When BiMg₇ (Fm-3m) is calculated with r²SCAN, the C_abs/V of a small sphere in water (400–700 nm) is 7.6 μm²/μm³ and the C_abs/V of a small sphere in water (700–1350 nm) is 2.7 μm²/μm³.
When Ni₁₂P₇Yb₂ (P-6) is calculated with r²SCAN, the C_abs/V of a small sphere in water (400–700 nm) is 20 μm²/μm³ and the C_abs/V of a small sphere in water (700–1350 nm) is 6.3 μm²/μm³.
When AuCaGa₃ (I4mm) is calculated with r²SCAN, the C_abs/V of a small sphere in water (400–700 nm) is 13 μm²/μm³ and the C_abs/V of a small sphere in water (700–1350 nm) is 6.2 μm²/μm³.
We ran r²SCAN on ZrFe4Sn (F-43m) and found that its C_abs/V of a small sphere in water (400–700 nm) is 13 μm²/μm³ and its C_abs/V of a small sphere in water (700–1350 nm) is 3.1 μm²/μm³.
We ran r²SCAN on Cu₆Pd₅Pt (C2/m) and found that its C_abs/V of a small sphere in water (400–700 nm) is 19 μm²/μm³ and its C_abs/V of a small sphere in water (700–1350 nm) is 4.1 μm²/μm³.
We ran r²SCAN on Ge₆Ir₄Y (I-42m) and found that its C_abs/V of a small sphere in water (400–700 nm) is 7.6 μm²/μm³ and its C_abs/V of a small sphere in water (700–1350 nm) is 4.9 μm²/μm³.
When Co3Ge (P63/mmc) is calculated with r²SCAN, the C_abs/V of a small sphere in water (400–700 nm) is 16 μm²/μm³ and the C_abs/V of a small sphere in water (700–1350 nm) is 4.6 μm²/μm³.
We ran r²SCAN on V4GeAsN2 (P-6m2) and found that its C_abs/V of a small sphere in water (400–700 nm) is 15 μm²/μm³ and its C_abs/V of a small sphere in water (700–1350 nm) is 4.0 μm²/μm³.